Computed values

1. C4H10Cl4HfSe2 (P2_1): HSE theoretical band gap 4.56 eV